Computed values

[r2SCAN + spin-orbit coupling] HfZr3S8 in No. 166 (remark: The undoped crystal's own electrons and holes change the coefficient by 10 μV/K or more up to 10¹⁸ per cm³ at 900 K, and the second set's often at heavier doping and lower temperature too. Those values hang on the gap, and on giving electrons and holes the same relaxation time. r2SCAN usually makes a gap too narrow. HSE06 gives these bands a gap of 1.60 eV): intrinsic electrical conductivity divided by the relaxation time at 600 K = 0.00026 ×10¹⁸ per Ω m s, intrinsic electrical conductivity divided by the relaxation time at 900 K = 0.018 ×10¹⁸ per Ω m s
[DFT (r2SCAN)] CaZn2Ga2 in No. 139: N(EF) = 0.33 per eV per atom